First-principles data

[HSE] BN (space group F-43m), C on B's site next to Mg on B's site: pairing energy for Fermi level at the valence band maximum (positive means attraction) = 0.22 eV, pairing energy for Fermi level in the middle of the gap (positive means attraction) = 0.80 eV, pairing energy for Fermi level at the conduction band minimum (positive means attraction) = 0.06 eV, pairing energy for neutral pair from neutral constituents (positive means attraction) = 5.45 eV
[HSE] alpha-aluminum(III) oxide (space group R-3c, No. 167), (Ca(Al) + Mg(Al)) complex (remark: the host may rearrange around Ca_Al–Mg_Al(+1)): pairing energy for Ca(Al)^{+} + Mg(Al)^{0} -> (Ca(Al)-Mg(Al))^{+} (positive means attraction) = 0.90 eV
[HSE] beta-gallium sesquioxide (space group C2/m, No. 12), (Ca(Ga) + N(O)) complex (remark: Ca_Ga–N_O(+1) has rearranged away from the named sites; the host may rearrange around Ca_Ga–N_O(+1)): pairing energy for Ca(Ga)^{-} + N(O)^{2+} -> (Ca(Ga)-N(O))^{+} (positive means attraction) = 1.14 eV
[HSE] zinc-blende SiGe (space group F-43m), vacancy of Si next to interstitial O, an ordered alloy (remark: v_Si–O_i(-1) can rearrange into a lower defect): pairing energy for V(Si)^{-} + O(i)^{0} -> (V(Si)-O(i))^{-} (positive means attraction) = 1.06 eV
[HSE] zinc-blende carborundum, (P(Si) + V(Si)) complex (remark: P_Si–v_Si can rearrange into a lower defect; v_Si can rearrange into a lower defect): pairing energy for P(Si)^{+} + V(Si)^{-} -> (P(Si)-V(Si))^{0} (positive means attraction) = 0.59 eV, pairing energy for P(Si)^{+} + V(Si)^{-} + e⁻ -> (P(Si)-V(Si))^{-} (positive means attraction) = 0.90 eV
[r²SCAN] elemental silicon (Si), (Ge(Si) + Si(i)) complex: pairing energy for Ge(Si)^{0} + Si(i)^{2+} -> (Ge(Si)-Si(i))^{2+} (positive means attraction) = 0.01 eV, pairing energy for Ge(Si)^{0} + Si(i)^{0} -> (Ge(Si)-Si(i))^{0} (positive means attraction) = 0.01 eV, pairing energy for Ge(Si)^{0} + Si(i)^{-} -> (Ge(Si)-Si(i))^{-} (positive means attraction) = 0.03 eV
[r²SCAN] gallium mononitride (GaN), (Fe(Ga) + H(i)) complex: pairing energy for Fe(Ga)^{0} + H(i)^{+} -> (Fe(Ga)-H(i))^{+} (positive means attraction) = 0.29 eV, pairing energy for Fe(Ga)^{-} + H(i)^{+} -> (Fe(Ga)-H(i))^{0} (positive means attraction) = 1.77 eV
[HSE] monoclinic zirconium(IV) oxide (space group P2_1/c, No. 14), (Sr(Zr) + V(O)) complex (remark: the host may rearrange around Sr_Zr–v_O(+2); the host may rearrange around Sr_Zr(0)): pairing energy for Sr(Zr)^{0} + V(O)^{2+} -> (Sr(Zr)-V(O))^{2+} (positive means attraction) = 0.92 eV
[PBE0] monoclinic hafnium(IV) oxide, (In(Hf) + Si(Hf)) complex (remark: some electrons of In_Hf–Si_Hf(-2) may be the host's own): pairing energy for In(Hf)^{-} + Si(Hf)^{-} -> (In(Hf)-Si(Hf))^{2-} (positive means attraction) = 0.15 eV
[r²SCAN] aluminium nitride (AlN), (Ca(Al) + V(Al)) complex (remark: Ca_Al–v_Al can rearrange into a lower defect; v_Al can rearrange into a lower defect): pairing energy for Ca(Al)^{-} + V(Al)^{-} -> (Ca(Al)-V(Al))^{2-} (positive means attraction) = -0.10 eV, pairing energy for Ca(Al)^{-} + V(Al)^{2-} -> (Ca(Al)-V(Al))^{3-} (positive means attraction) = -0.34 eV
[PBE0] hexagonal lanthanum sesquioxide (space group P-3m1, No. 164), (N(O) + H(i)) complex (remark: the host may rearrange around N_O–H_i(+2); the host may rearrange around N_O(+1)): pairing energy for N(O)^{+} + H(i)^{+} -> (N(O)-H(i))^{2+} (positive means attraction) = 0.54 eV
[PBE0] low quartz (silicon(IV) oxide), (S(O) + K(i)) complex (remark: the host may rearrange around S_O–K_i(-1); the host may rearrange around K_i(-1)): pairing energy for S(O)^{0} + K(i)^{-} -> (S(O)-K(i))^{-} (positive means attraction) = 0.67 eV
[r²SCAN] hafnium zirconate (HfZrO4) (space group Pc, No. 7), (Ga(Hf) + Y(Hf)) complex, ordered alloy (remark: some electrons of Ga_Hf–Y_Hf(-4) may be the host's own; the host may rearrange around Ga_Hf–Y_Hf(-4); some electrons of Ga_Hf(-3) may be the host's own; the host may rearrange around Ga_Hf(-3)): pairing energy for Ga(Hf)^{3-} + Y(Hf)^{-} -> (Ga(Hf)-Y(Hf))^{4-} (positive means attraction) = -0.36 eV
[PBE0] rutile tin(IV) oxide (space group P4_2/mnm, No. 136), (N(O) + V(O)) complex: pairing energy for N(O)^{0} + V(O)^{2+} -> (N(O)-V(O))^{2+} (positive means attraction) = 0.35 eV, pairing energy for N(O)^{0} + V(O)^{+} -> (N(O)-V(O))^{+} (positive means attraction) = 1.39 eV
[HSE] C (space group Fd-3m), Al on C's site next to interstitial C: pairing energy for Fermi level in the middle of the gap (positive means attraction) = 1.46 eV, pairing energy for neutral pair from neutral constituents (positive means attraction) = 3.08 eV
[PBE0] tetragonal germanium(IV) oxide, (N(O) + H(i)) complex (remark: N_O–H_i(+6) can rearrange into a lower defect; N_O–H_i(+6) may not be converged; the host may rearrange around N_O–H_i(+6); N_O(+5) can rearrange into a lower defect; N_O(+5) may not be converged; the host may rearrange around N_O(+5)): pairing energy for N(O)^{5+} + H(i)^{+} -> (N(O)-H(i))^{6+} (positive means attraction) = -1.11 eV